DFT results

Formula; Space group; Method; Result
wurtzite GaN; P63mc; GGA-PBEsol; unit cell volume (Z = 2) 45.44 Å³
Bi2Te2O7; C2/m; r²SCAN; "unit cell volume 370.5 Å³; number of atoms in the cell 22; volume per atom 16.84 Å³"
C2H4N2Se2; P21/c; rVV10; cell volume V (20 atoms) 270.3 Å³
Sn5Ge; Cm; PET-MAD-S 1.6 (machine-learned potential); "conventional cell volume (Z = 4) 801.6 Å³; volume per atom 33.40 Å³"
GeSiC; P3m1; GGA-PBEsol; "unit cell volume (Z = 2) 83.08 Å³; volume per atom 13.85 Å³"
V2W7; P-3m1; r²SCAN; "volume of the conventional unit cell (Z = 1) 137.8 Å³; volume per atom 15.31 Å³"
NbFeCoSi; F-43m; r²SCAN; unit cell volume (16 atoms) 198.9 Å³
SrPbCu2As2; P-3m1; LDA; "cell volume 122.9 Å³; number of formula units Z 1"
MgYScPt2; F222; PET-MAD-S 1.6 (machine-learned potential); cell volume V (Z = 4) 414.8 Å³
thallium chloroplatinate; Fm-3m; WC; unit cell volume (Z = 4) 875.6 Å³
ordered In0.5Al0.5S; C2/m; r2SCAN+rVV10; "unit cell volume (16 atoms) 387.8 Å³; volume per atom 24.24 Å³"
ordered Mg0.5Zn0.5O; Cmmm; rigid-ion Morse (force field); unit cell volume (16 atoms) 198.1 Å³